With PBEsol+DMFT, we obtain for GaNi2Ag [P4/mmm, No. 123] (on the lattice of PdNi2Ga) an electronic heat capacity coefficient of 4.732 mJ/(mol K²). Calculations on V5Ta [P63/mmc, No. 194] with DFT (r2SCAN) yield a formation energy relative to the convex hull of 65 meV atom⁻¹, an atomization energy per atom of 5.22 eV per atom, a density of states at the Fermi energy of 1.11 per eV per atom, a Sommerfeld parameter γ from the bare DOS at E_F of 15.78 mJ/(mol K²), a density of 8.45 g/cm³ and a formation energy with SOC of -0.006 eV per atom. Calculations on CuLaP [P63/mmc, No. 194] with DFT (r2SCAN) yield a formation energy relative to the convex hull of 86 meV atom⁻¹, an atomization energy per atom of 4.87 eV per atom, a density of states at the Fermi energy of 0.75 per eV per atom, a Sommerfeld parameter γ from the bare DOS at E_F of 5.28 mJ/(mol K²) and a density of 6.45 g/cm³. Calculations on Sc4La2Si3O2 [I4/mmm, No. 139] with DFT (r2SCAN) yield a formation energy relative to the convex hull of 37 meV atom⁻¹, an atomization energy per atom of 5.69 eV per atom, a density of states at the Fermi energy of 0.33 per eV per atom, a Sommerfeld parameter γ from the bare DOS at E_F of 8.7 mJ/(mol K²) and a density of 4.35 g/cm³. Calculations on CoSc3Si3 [C2/m, No. 12] with DFT (r2SCAN) yield a formation energy relative to the convex hull of 0.0 meV atom⁻¹, an atomization energy per atom of 5.24 eV per atom, a density of states at the Fermi energy of 0.44 per eV per atom, a Sommerfeld parameter γ from the bare DOS at E_F of 7.28 mJ/(mol K²) and a density of 3.97 g/cm³. Calculations on Ba2Sc2O5 [Pbam] with DFT (r2SCAN) yield a C_V at 50 K of 36.9 J/(mol K), a C_V at 100 K of 90.0 J/(mol K), a C_V at 200 K of 156.6 J/(mol K), a C_V at 298 K of 186.3 J/(mol K), a C_V at 600 K of 213.3 J/(mol K) and a C_V at 1000 K of 220.5 J/(mol K). Calculations on Zn0.62Ga0.17Si0.12In0.09Ox glass with r²SCAN+rVV10 (remark: a learned potential made the glass) yield a S_vib at T = 300 K of 2.56 k_B per atom and a zero-point energy of 67.6 meV atom⁻¹. With DFT (r2SCAN), we obtain for ErLiGe [P-62m, No. 189] a vibrational entropy at 50 K of 10.5 J/(mol K), a vibrational entropy at 100 K of 32.4 J/(mol K), a vibrational entropy at 200 K of 68.4 J/(mol K), a vibrational entropy at 298 K of 94.2 J/(mol K), a vibrational entropy at 600 K of 143.7 J/(mol K) and a vibrational entropy at 1000 K of 181.2 J/(mol K). Calculations on glassy Ta0.63Zr0.37 with DFT (r2SCAN) (remark: a learned potential made the glass; some cells are partly ordered) yield a DOS at E_F of 0.99 per eV per atom and a bare electronic specific heat coefficient of 2.8 ×10⁻⁴ k_B/K per atom. With PBEsol+DMFT, we obtain for CoSc2As [Amm2, No. 38] an electronic heat capacity coefficient of 8.888 mJ/(mol K²). Calculations on MnSrSi2O6 [C2/c, No. 15] with r²SCAN+U yield a vibrational entropy at 50 K of 10 J/(mol K), a vibrational entropy at 100 K of 41 J/(mol K), a vibrational entropy at 200 K of 111 J/(mol K), a vibrational entropy at 298 K of 173 J/(mol K), a vibrational entropy at 600 K of 312 J/(mol K) and a vibrational entropy at 1000 K of 430 J/(mol K). Calculations on Ni5Ru [Amm2, No. 38] (+3.6% biaxial strain in the (010) plane, other dimensions held) with PBEsol+DMFT yield an electronic heat capacity coefficient of 74.64 mJ/(mol K²).